DFT results

We ran r²SCAN on CoNi2Pt4Cu in P4mm, tetragonal and found that its formation energy from the elements is -0.15 eV atom⁻¹.